First-principles data

r²SCAN+rVV10 run on Rh4Ba3Sb4 (Immm, no. 71), 121Sb Mössbauer spectrum finished: average isomer shift relative to InSb = 1.20 mm/s
r²SCAN+rVV10 run on InGa7Sb8 (F-43m), 121Sb Mössbauer spectrum finished: average isomer shift relative to InSb = 0.69 mm/s